Computed values

With TM, we obtain for MnFeCo3PtNi2 (space group P2/m) (remark: another spin order may be lower) a total magnetization of 12.31 μB per formula unit.

Calculations on ZrTaCo3Ni (space group R3m) with DFT (LDA) (remark: doubtful: the smearing may have much effect on the result) yield a total magnetization of 0.00 μB per formula unit.

Calculations on SrCaMn2O5 (space group Pmmm) with r²SCAN+rVV10 (remark: another spin order may be lower) yield a total magnetization of 6.91 μB per formula unit.

With DFT (r2SCAN), we obtain for InZr4S8 (space group R-3m) a total magnetization of 0.00 μB per formula unit.

With DFT (r2SCAN), we obtain for ZnCr2O4 (space group Fd-3m) a total magnetization of 0.00 μB per formula unit.

Calculations on FePd5 (space group Cmmm) with DFT (r2SCAN) yield a total magnetization of 5.26 μB per formula unit.

Calculations on NbRuS4 (space group Imm2) with r²SCAN+rVV10 yield a total magnetization of 0.00 μB per formula unit.

With DFT (r2SCAN), we obtain for KBa3O2 (space group Cmcm) (remark: the magnetic order is undecided) a total magnetization of 0.44 μB per formula unit.